Simulation summary

ZrTaC (No. 12) / DFT (r2SCAN) / average Bader charge of Zr: 1.46 e / average Bader charge of Ta: 0.58 e / average Bader charge of C: -2.04 e
Mg2CoGa8 (No. 123) / DFT (r2SCAN) / average Bader charge of Mg: 1.61 e / average Bader charge of Co: -0.57 e / average Bader charge of Ga: -0.33 e
CaAgBiCl6 (No. 163) / r2SCAN+rVV10 / average Bader charge of Ag: 0.67 e / average Bader charge of Ca: 1.59 e / average Bader charge of Bi: 1.74 e / average Bader charge of Cl: -0.67 e
Y2CrGaC (P4/mmm) / DFT (r2SCAN) / average Bader charge of Y: 1.64 e / average Bader charge of Cr: 0.37 e / average Bader charge of Ga: -1.58 e / average Bader charge of C: -2.06 e